Simulation summary

compound & symmetry & functional & result \\
\hline
HfMoPt4 & Pmmm & HISS & unit cell volume 93.89 Å³; number of formula units Z 1 \\
Al$_{4}$Ni$_{13}$Sb$_{2}$Si$_{2}$O$_{28}$ & C2/m, no. 12 & r2SCAN+U & volume of the unit cell 1033 Å³; number of formula units Z 2 \\
NaLiAgP & F-43m & GGA-PBEsol & unit cell volume 254.9 Å³; number of formula units Z 4 \\
Au2CdSnSe4 & I-42m & MS-B86bl & volume of the unit cell (Z = 2) 445.4 Å³ \\
Sr2CdAu & Amm2 & WC & cell volume V (8 atoms) 247.2 Å³; volume per atom 30.91 Å³ \\
CaCdTe2 & R-3m & r2SCAN+rVV10 & volume of the conventional unit cell (hexagonal axes) 496.6 Å³; number of formula units Z 3 \\
ordered WSe$_{0.5}$Te$_{1.5}$ & P3m1, no. 156 & r2SCAN+rVV10 & cell volume V (6 atoms) 145.9 Å³; volume per atom 24.32 Å³ \\
Cd5Ge3H & I4/mcm & GGA-PBE & conventional cell volume 741.8 Å³; number of formula units Z 4 \\
RhRuMgGe & F$\bar{4}$3m, no. 216 & r²SCAN & unit cell volume (Z = 4) 220.3 Å³; volume per atom 13.77 Å³ \\
Nb$_{2}$HfSi & I$\bar{4}$, no. 82 & r²SCAN & volume of the conventional unit cell (32 atoms) 572.8 Å³; volume per atom 17.90 Å³ \\
CrTiAs & P$\bar{6}$2m, no. 189 & r²SCAN & unit cell volume 125.3 Å³; number of formula units Z 3; volume per atom 13.92 Å³ \\
AgCuAl2O4 & C2/c & r2SCAN+rVV10 & cell volume 331.2 Å³; number of atoms in the cell 32 \\
PtRh$_{2}$Mg$_{6}$ & P$\bar{3}$m1, no. 164 & MS0 & unit cell volume 149.3 Å³; number of formula units Z 1; volume per atom 16.58 Å³ \\
V$_{3}$N$_{2}$ & Pmn2$_{1}$, no. 31 & GGA-PBEsol & volume of the unit cell 95.00 Å³; number of atoms in the cell 10 \\
AgAuTe & C2/m & r2SCAN+rVV10 & volume of the unit cell (Z = 4) 290.2 Å³; volume per atom 24.18 Å³ \\
Cu$_{8}$Pt & I4/mmm, no. 139 & PET-OMat-S (machine-learned potential) & cell volume (Z = 2) 221.3 Å³ \\
ZrBi$_{2}$O$_{5}$ & C2, no. 5 & r2SCAN+rVV10 & cell volume V (Z = 16) 1961 Å³ \\
YNi4In & F-43m & GGA-PBEsol & unit cell volume (24 atoms) 335.5 Å³; volume per atom 13.98 Å³ \\
InY$_{3}$N$_{4}$ & Pmmm, no. 47 & WC & unit-cell volume (8 atoms) 111.1 Å³; volume per atom 13.88 Å³ \\
B$_{4}$N$_{2}$AsP & Pm, no. 6 & HSEsol & cell volume V 70.74 Å³; number of atoms in the cell 8 \\
Mo$_{3}$CrZrHf & R3m, no. 160 & r2SCAN+rVV10 & unit cell volume (hexagonal axes) 308.6 Å³; number of atoms in the cell 18; volume per atom 17.15 Å³ \\
GaAg & Cmmm, no. 65 & GGA-PBE & volume of the unit cell 72.18 Å³; number of atoms in the cell 4; volume per atom 18.04 Å³ \\
Ga3Al2N2Sb3 & Imm2 & PET-MAD-S 1.6 (machine-learned potential) & volume of the conventional unit cell 405.1 Å³; number of formula units Z 2 \\
NbW3Si8 & Cmmm & PET-OMAD-S (machine-learned potential) & volume of the unit cell 326.8 Å³; number of formula units Z 2 \\
SnRb$_{2}$F$_{2}$Cl$_{4}$ & C2/m, no. 12 & AM05 & cell volume 472.5 Å³; number of atoms in the cell 18 \\
Sn$_{2}$HfBa$_{3}$O$_{9}$ & P$\bar{3}$m1, no. 164 & SevenNet-l3i5 (machine-learned potential) & cell volume V (Z = 1) 220.8 Å³; volume per atom 14.72 Å³ \\
Na$_{2}$Cs$_{2}$SeTe & P4mm, no. 99 & r²SCAN & unit cell volume 222.8 Å³; number of formula units Z 1 \\
HfAl4C4 & P-3m1 & r²SCAN & unit cell volume 210.1 Å³; number of formula units Z 2 \\
Cd$_{3}$S$_{2}$Se & I$\bar{4}$m2, no. 119 & GGA-PBEsol & unit cell volume 311.1 Å³; number of formula units Z 2 \\
Bi$_{2}$CoLa$_{6}$ & P4/mnc, no. 128 & r²SCAN & volume of the conventional unit cell 569.9 Å³; number of formula units Z 2; volume per atom 31.66 Å³ \\
AlCsSi & P$\bar{6}$m2, no. 187 & optB88-vdW & cell volume (3 atoms) 98.63 Å³; volume per atom 32.88 Å³ \\
In2TaNbO8 & P2 & OFR2 & volume of the conventional unit cell (12 atoms) 145.0 Å³ \\